First-principles data

Within r²SCAN+rVV10, the Nb(110)–Si-ended La2SiO5(010) interface (remark: this method failed its lab check) is found to have an interfacial work of separation of 1.25 J m-2, a work of adhesion (lesser of the work of separation and twice the metal surface energy) of 1.25 J m-2 and a contact angle (CA) of 120 degrees.
MgTi2Co3 [P4/mmm] was studied in r²SCAN + spin-orbit coupling, where its Ti orbital magnetic moment (spin quantization axis along c) equals -0.010 μB.
Within r2SCAN, Mg2Nb2O7 [C2/m, no. 12] is found to have a calculated smallest direct gap of 4.041 eV.
Within r2SCAN, BaMg6Si2 [P4/mmm, no. 123] is found to have an energy width ΔE of the hyperbolic window of 0.00 eV and a ⟨ε_2^inter⟩ (800–2500 nm) of 30.
Within HSE06 + spin-orbit coupling, electrons in Ca2YNbO6 [P21/c] is found to have a thermopower at 300 K for a doping level of 1e+18 cm⁻³ of -517 uV/K, a thermopower at 300 K for a doping level of 1e+19 cm⁻³ of -323 uV/K, a thermopower at 300 K for a doping level of 1e+20 cm⁻³ of -164 uV/K and a thermopower at 300 K for a doping level of 1e+21 cm⁻³ of -101 uV/K.
single-layer α-In2Se3 (tetrahedral In down) supported on 1T-TaS2 was studied in r²SCAN+rVV10, where its unrelaxed W_sep equals 0.254 J m-2, its equilibrium interlayer distance d_eq equals 3.30 Å, its contact work function equals 5.19 eV and its E_vac(with sheet) − E_vac(without sheet) equals 1.29 eV.
Within r²SCAN with HSE06 band edges, a N(Ge) center in half-Heusler GePtTi (in the growth limit that most favours this defect) is found to have a midgap formation energy of 5.55 eV.
Within r²SCAN+rVV10, amorphous Si23B9.2Al3.2O64.6 (remark: a learned potential made the glass) is found to have a site-averaged Al Born charge of 2.64 e, a site-averaged B Born charge of 2.16 e, a site-averaged O Born charge of -1.58 e and a site-averaged Si Born charge of 3.21 e.
Within r2SCAN, CuNbSi2 [P4/nmm, no. 129] is found to have an electron-phonon coupling parameter λ_ep of 0.13, a relative contribution of the three lowest phonon branches to λ of 13 %, a superconducting T_c of 0.00 K, a superconducting Tc from anisotropic theory of 0.00 K, a phonon-enhanced Sommerfeld coefficient of 1.8 mJ/(K² mol of formula units) and an electronic density of states N(E_F) for both spin directions of 0.17 per eV per atom.
BaBi6O4(AsO4)4 [P-1] was studied in r2SCAN, where its C44 equals 39.0 GPa, its C55 equals 36.3 GPa, its C66 equals 23.2 GPa, its C14 equals 4.0 GPa, its C15 equals -21.3 GPa and its C16 equals -0.4 GPa.
C5H5CuIN3O2 [P21/c] was studied in r²SCAN+rVV10, where its EFG V_zz (Cu) equals -4.88 ×10²¹ V/m², its Cu quadrupolar asymmetry parameter η_Q equals 0.42, its magnitude of the Cu quadrupole coupling constant equals 26.0 MHz, its maximum copper nuclear quadrupole resonance (NQR) frequency equals 13.4 MHz, its EFG V_zz (I) equals 22.5 ×10²¹ V/m² and its I quadrupolar asymmetry parameter η_Q equals 0.97.
Within r²SCAN+rVV10, Au3NaSe4Zr [P-43m, no. 215] is found to have a calculated E_gap of 0.32 eV.